At the DFT-HSE06 level, NiAgF₃ [Cmcm] shows an optical dielectric constant of 2.82, a refr. index of 1.68, a birefringence Δn of 0.040, a sub-bandgap reflectance of 0.064 and an αel of 5.43 Å³ per formula unit.

According to DFT-r2SCAN, Pd3Ag2Au6 [C2/m] has a 11 component of the elastic stiffness tensor in Voigt notation of 208 GPa, a 12 component of the elastic stiffness tensor in Voigt notation of 134 GPa, a 13 component of the elastic stiffness tensor in Voigt notation of 118 GPa, a 22 component of the elastic stiffness tensor in Voigt notation of 184 GPa, a 23 component of the elastic stiffness tensor in Voigt notation of 138 GPa and a 33 component of the elastic stiffness tensor in Voigt notation of 202 GPa.

According to r²SCAN with spin–orbit coupling, MnPd2Sn4 [R-3m] has a magnetic anisotropy constant K of -0.39 MJ/m³ and an anisotropy energy E_ani of -0.37 meV per magnetic atom.

According to DFT-HSE06, Sc7Ru2Te2 [Imm2] (remark: the magnetic order is undecided) has a net spin moment of 0.14 μB per atom.